orthorhombic AsGa4NP2 in No. 25, S_As, 1 of 4 replaced by r2SCAN → lattice constant a 3.714 Å, lattice constant b 3.741 Å, lattice constant c 10.49 Å, mean distance from the doped site to its 4 nearest neighbours 2.415 Å, change in volume per atom -0.147 %